First-principles data

r2SCAN run on PdAuGa (P-62m) finished: absorption of a small sphere in water (400 to 700 nm) = 15 μm²/μm³, absorption of a small sphere in water (700 to 1350 nm) = 5.4 μm²/μm³
r2SCAN run on Mo12AlGe3 (Pmmm) finished: absorption of a small sphere in water (400 to 700 nm) = 8.6 μm²/μm³, absorption of a small sphere in water (700 to 1350 nm) = 4.0 μm²/μm³
r2SCAN run on YZr3 (Pmmn) finished: absorption of a small sphere in water (400 to 700 nm) = 13 μm²/μm³, absorption of a small sphere in water (700 to 1350 nm) = 4.2 μm²/μm³
r2SCAN run on Co2NiPtN (P4/mmm) finished: absorption of a small sphere in water (400 to 700 nm) = 16 μm²/μm³, absorption of a small sphere in water (700 to 1350 nm) = 4.4 μm²/μm³
r2SCAN run on ScMgIrCu (F-43m) finished: absorption of a small sphere in water (400 to 700 nm) = 22 μm²/μm³, absorption of a small sphere in water (700 to 1350 nm) = 4.8 μm²/μm³
r2SCAN run on LaRhPdSn2 (P4/nmm) finished: absorption of a small sphere in water (400 to 700 nm) = 21 μm²/μm³, absorption of a small sphere in water (700 to 1350 nm) = 6.7 μm²/μm³
r2SCAN run on Y6ZnSe3S2 (C2/m) finished: absorption of a small sphere in water (400 to 700 nm) = 30 μm²/μm³, absorption of a small sphere in water (700 to 1350 nm) = 10 μm²/μm³
r2SCAN run on RhPd2Pt6 (C2/m) finished: absorption of a small sphere in water (400 to 700 nm) = 11 μm²/μm³, absorption of a small sphere in water (700 to 1350 nm) = 1.4 μm²/μm³
r2SCAN run on FeCo2CuN (P4/mmm) finished: absorption of a small sphere in water (400 to 700 nm) = 15 μm²/μm³, absorption of a small sphere in water (700 to 1350 nm) = 6.5 μm²/μm³
r2SCAN run on LaCoIn2 (Cmcm) finished: absorption of a small sphere in water (400 to 700 nm) = 11 μm²/μm³, absorption of a small sphere in water (700 to 1350 nm) = 4.9 μm²/μm³
r2SCAN run on IrPd2Al3 (P4/mmm) finished: absorption of a small sphere in water (400 to 700 nm) = 25 μm²/μm³, absorption of a small sphere in water (700 to 1350 nm) = 6.8 μm²/μm³
r2SCAN run on Ba2PtAu3Ga4 (P-4m2) finished: absorption of a small sphere in water (400 to 700 nm) = 24 μm²/μm³, absorption of a small sphere in water (700 to 1350 nm) = 4.6 μm²/μm³